Simulation summary

formula & symmetry & functional & result \\
\hline
Ag$_2$Ga$_2$Te$_3$Se & Fmm2, orthorhombic & DFT (PBEsol) & conventional cell volume 909.8 Å³; number of atoms in the cell 32 \\
LiGdTe$_2$ & R-3m, rhombohedral & r2SCAN meta-GGA & conventional cell volume (hexagonal axes, Z = 3) 353.9 Å³ \\
1T-VSe$_2$ & - & HSE06+D3(BJ) & volume of the unit cell 56.93 Å³; number of atoms in the cell 3 \\
Sc$_5$GeTe$_4$ & I4/m, tetragonal & r2SCAN meta-GGA & unit-cell volume (20 atoms) 494.8 Å³; volume per atom 24.74 Å³ \\
BaMg4Si3 & P4/mmm & PET-MAD-S 1.6 (machine-learned potential) & unit cell volume (8 atoms) 182.0 Å³ \\
C5H8S3 & C2/c & PET-OMAD-S+D3(BJ) (machine-learned potential) & unit cell volume 690.0 Å³; number of atoms in the cell 64; volume per atom 10.78 Å³ \\
PtNi$_3$Ge$_2$Si$_2$ & P4mm, tetragonal & DFT (PBE) & volume of the unit cell (8 atoms) 107.2 Å³ \\
TiV$_2$O$_4$ & Ama2, orthorhombic & r2SCAN+U & unit cell volume 612.1 Å³; number of atoms in the cell 56 \\
La$_{11}$Ga$_{20}$SbO$_{48}$ & F222, orthorhombic & HSE06 hybrid DFT & unit cell volume (Z = 4) 4032 Å³ \\
2H-AgCoO$_2$ & P6$_3$/mmc, hexagonal & DFT (PBEsol) & unit cell volume (8 atoms) 85.55 Å³ \\
SnCdZn$_2$O$_4$ & Pm, monoclinic & SCAN & unit cell volume (Z = 1) 108.8 Å³ \\
Ni$_6$SiSb & P4/mmm, tetragonal & PET-OMat-S (machine-learned potential) & unit cell volume 94.44 Å³; number of formula units Z 1 \\
GeSb3AsTe4 & P3m1 & r2SCAN+rVV10 & unit cell volume (Z = 1) 263.8 Å³ \\
BaPtTeS$_6$ & P-31c, trigonal & PET-OMat-S (machine-learned potential) & unit cell volume 489.7 Å³; number of formula units Z 2 \\
CaPaCl$_6$ & C2/m, monoclinic & r2SCAN+rVV10 & cell volume V (16 atoms) 474.6 Å³; volume per atom 29.66 Å³ \\
AuGa$_3$As$_2$Se$_2$ & P-4m2, tetragonal & r2SCAN0 & unit-cell volume (8 atoms) 186.5 Å³ \\